We ran MACE-MPA-0 (machine-learned potential) on Rb₂KAu₃Bi₂ (space group R3̄m) and found that its volume is 34.9 A^3/atom.
We ran r2SCAN+U+rVV10 on MnH₂Cl₂ (space group C2/m) and found that its depth of the other spin channel's band edge below the valence band maximum is 1.34 eV and its absolute difference between majority- and minority-spin CBM energies is 1.00 eV.